| Crystal | Symmetry | System | Method | Remark | Result |
|---|---|---|---|---|---|
| rhombohedral iridium(III) fluoride | R-3c | O replacing F (O_F) | r2SCAN with HSE06 band edges | - | acceptor ionization energy (0/−1) 2.37 eV; (0/−1) thermodynamic transition level below the conduction band edge 0.86 eV |
| amorphous Ge23Te66Se11 | - | - | r2SCAN with HSE06's shift | a learned potential made the glass | refractive index at a wavelength of 1550 nm 4.175 |